{"formula": "BaZn₂Ga₅", "sg": "Immm", "xc": "PET-MAD-S 1.6 (machine-learned potential)", "cell volume V (Z = 2) [Å³]": 325.5, "volume per atom [Å³]": 20.34}
{"formula": "SnPb₄SeTe₄", "sg": "R3m", "xc": "PET-OMAD-S (machine-learned potential)", "cell volume V (hexagonal axes) [Å³]": 957.6, "number of formula units Z": 3}
{"formula": "Ag₂In₃", "sg": "P-3m1", "xc": "PBE", "cell volume V (Z = 1) [Å³]": 119.9}
{"formula": "MgMnCl₆", "sg": "R3", "xc": "r²SCAN+rVV10", "cell volume V (hexagonal axes) [Å³]": 545.8, "number of formula units Z": 3, "volume per atom [Å³]": 22.74}
{"formula": "CdIn2Ga2P4Se", "sg": "R3m", "xc": "r²SCAN+rVV10", "cell volume V (hexagonal axes) [Å³]": 711.9, "number of atoms in the cell": 30, "volume per atom [Å³]": 23.73}
{"formula": "Pd9Cu7", "sg": "Pm-3m", "xc": "r2SCAN", "cell volume V [Å³]": 215.8, "number of formula units Z": 1}
{"formula": "Ga₃Al₂As₅", "sg": "R3m", "xc": "PET-OMat-S (machine-learned potential)", "cell volume V (hexagonal axes) [Å³]": 711.2, "number of formula units Z": 3}
{"formula": "KNaPaCl₆", "sg": "P-31c", "xc": "r²SCAN+rVV10", "cell volume V [Å³]": 557.8, "number of atoms in the cell": 18}
{"formula": "ZrV₄Hf", "sg": "F-43m", "xc": "r²SCAN+rVV10", "cell volume V [Å³]": 387.5, "number of atoms in the cell": 24}
{"formula": "Zn₂PdCl₆", "sg": "C2/c", "xc": "r²SCAN+rVV10", "cell volume V (36 atoms) [Å³]": 849.6}
{"formula": "HfIr₂Pt", "sg": "Cmmm", "xc": "optB88-vdW", "cell volume V (Z = 2) [Å³]": 126.9, "volume per atom [Å³]": 15.86}
{"formula": "Cd₂Al₃GaTe₈", "sg": "C2", "xc": "PET-OMAD-S (machine-learned potential)", "cell volume V (28 atoms) [Å³]": 884.6}
{"formula": "MgSe₂", "sg": "R-3m", "xc": "r2SCAN", "cell volume V (hexagonal axes, Z = 3) [Å³]": 223.3}
{"formula": "ScRhNiCd", "sg": "F-43m", "xc": "r2SCAN", "cell volume V [Å³]": 250.5, "number of atoms in the cell": 16}
{"formula": "NbS2", "sg": "P63mc", "xc": "LDA", "cell volume V [Å³]": 109.5, "number of atoms in the cell": 6, "volume per atom [Å³]": 18.25}
{"formula": "KAlSiO₄", "sg": "I-4", "xc": "r²SCAN+D4", "cell volume V (Z = 2) [Å³]": 212.9}
{"formula": "YSc2Ga2N5", "sg": "I4/mmm", "xc": "HSE06", "cell volume V [Å³]": 228.6, "number of formula units Z": 2, "volume per atom [Å³]": 11.43}
{"formula": "Ba2ZrPbO6", "sg": "P4/mmm", "xc": "SevenNet-0 (machine-learned potential)", "cell volume V (10 atoms) [Å³]": 159.0}
{"formula": "Hf4Ag3AuCu16", "sg": "P-43m", "xc": "r2SCAN", "cell volume V (Z = 1) [Å³]": 328.1}
{"formula": "zirconium(III) nitride", "sg": "P6₃/mmc", "xc": "PET-OMat-S (machine-learned potential)", "cell volume V [Å³]": 50.55, "number of atoms in the cell": 4, "volume per atom [Å³]": 12.64}
{"formula": "Ge4S3Se", "sg": "I4/mmm", "xc": "r2SCAN", "cell volume V (16 atoms) [Å³]": 324.7, "volume per atom [Å³]": 20.29}
{"formula": "CaCrMnP₂", "sg": "I-4m2", "xc": "r2SCAN", "remark": "doubtful: it relaxed to a cell whose proportions differ from the given one's by over 8%", "cell volume V [Å³]": 166.2, "number of atoms in the cell": 10}
{"formula": "InFe3O6", "sg": "R3", "xc": "PET-OMat-S (machine-learned potential)", "cell volume V (hexagonal axes) [Å³]": 336.4, "number of formula units Z": 3, "volume per atom [Å³]": 11.21}
{"formula": "TiNiGe", "sg": "Pnma", "xc": "r2SCAN", "cell volume V (Z = 4) [Å³]": 164.5}
{"formula": "Dy₂Rh₁₂As₇", "sg": "P-3", "xc": "r2SCAN", "cell volume V [Å³]": 329.7, "number of atoms in the cell": 21}
{"formula": "Al₆As₅Sb", "sg": "P-4m2", "xc": "r²SCAN+rVV10", "cell volume V (12 atoms) [Å³]": 285.0, "volume per atom [Å³]": 23.75}
{"formula": "CoCuAl", "sg": "P4/nmm", "xc": "PBEsol", "cell volume V [Å³]": 70.15, "number of atoms in the cell": 6, "volume per atom [Å³]": 11.69}
{"formula": "CrGeTe₂", "sg": "P4/mmm", "xc": "r²SCAN+rVV10", "cell volume V (Z = 1) [Å³]": 98.04, "volume per atom [Å³]": 24.51}
{"formula": "Li3Sb", "sg": "Fm-3m", "xc": "MACE-MPA-0 (machine-learned potential)", "cell volume V (Z = 4) [Å³]": 282.2}
{"formula": "TiHf₃Mo₂C₃", "sg": "P3m1", "xc": "r2SCAN", "cell volume V (9 atoms) [Å³]": 129.3, "volume per atom [Å³]": 14.36}
{"formula": "cesium hexaiodoplatinate(IV)", "sg": "I4mm", "xc": "r²SCAN+rVV10", "cell volume V [Å³]": 728.1, "number of atoms in the cell": 18}
{"formula": "La₆SbS₅", "sg": "C2/m", "xc": "r²SCAN+rVV10", "cell volume V [Å³]": 643.2, "number of atoms in the cell": 24, "volume per atom [Å³]": 26.80}